Simulation summary

Task: estimate the r2SCAN+rVV10, harmonic, at constant volume result for HeNiO2 (space group R-3m) (element: He).
Answer: harmonic phonon specific heat Cph at 298 K using the r2SCAN functional 72.4 J/(mol K)

Task: estimate the a learned potential, harmonic, on a structure that the potential relaxed and DFT didn't result for Mg5TeO6(TeO3)2 (space group P3).
Answer: MLIP ratio of the top to the bottom of the first phonon gap (1 if gapless) 1.06, MLIP zero-point energy E_ZPE 74.4 meV per atom and vibrational contribution to the entropy at T = 298 K (ML potential) 338 J/(mol K)